Calculated properties

We ran r2SCAN on an isolated Sn solute atom in Nb₅Se₄ in I4/m, no. 87 (remark: it replaces Se) and found that its heat of solution at saturation is 0.66 eV and its change of volume is 4.5 Å³ per solute atom. We ran r2SCAN on an isolated Si solute atom in WRu₇ in P-6m2, no. 187 (remark: it replaces Ru) and found that its heat of solution at saturation is 0.76 eV and its change of volume is -0.9 Å³ per solute atom. We ran r2SCAN on an isolated P solute atom in FeB-type TiSi (remark: it replaces Si) and found that its heat of solution at saturation is 0.51 eV and its change of volume is -2.4 Å³ per solute atom. We ran r2SCAN+rVV10 on an isolated Cu solute atom in 1T-TiSe₂ (remark: it replaces Ti) and found that its heat of solution at saturation is 1.17 eV, its change of volume is -1.9 Å³ per solute atom and its solute moment is 0.3 μB. When an isolated As solute atom in Cu3Au-type Ni₃Pt is calculated with r2SCAN (remark: it replaces Pt), the heat of solution at saturation is 0.27 eV and the change of volume is -1.0 Å³ per solute atom. We ran r2SCAN+rVV10 on an isolated Ti solute atom in 1T'-MoTe₂ (remark: it replaces Mo) and found that its heat of solution at saturation is 0.68 eV and its change of volume is 1.4 Å³ per solute atom. We ran r2SCAN on an isolated Fe solute atom in ZrCu₄Ag in F-43m, no. 216 (remark: it replaces Cu) and found that its heat of solution at saturation is 0.65 eV, its change of volume is 1.5 Å³ per solute atom and its solute moment is 2.8 μB. We ran r2SCAN on an isolated Al solute atom in Zr₃V₃C in Fd-3m, no. 227 (remark: it replaces V) and found that its heat of solution at saturation is -0.13 eV and its change of volume is 2.8 Å³ per solute atom. When an isolated As solute atom in L12 TiAl₃ in Pm-3m, no. 221 is calculated with r2SCAN (remark: it replaces Ti), the heat of solution at saturation is 1.93 eV, the change of volume is 4.7 Å³ per solute atom and the strongest binding with a neighbouring vacancy is -0.19 eV. When a dilute N solute on C's site in Mo2C in Pbcn is calculated with r2SCAN, the heat of solution at saturation is 0.27 eV and the change of volume is -0.8 Å³ per solute atom. When a dilute Co solute in AlTi4N3 in P63/mmc is calculated with r2SCAN (remark: it replaces Al), the heat of solution at saturation is 1.50 eV, the change of volume is -1.7 Å³ per solute atom and the solute moment is 2.0 μB. We ran r2SCAN on an isolated Se solute atom in tetragonal WSi₂ (remark: it replaces Si) and found that its heat of solution at saturation is 3.15 eV and its change of volume is 4.7 Å³ per solute atom.